Y₃PtIn₅ (P6̄2m) by r2SCAN → electronic DOS at the Fermi energy 0.27 per eV per atom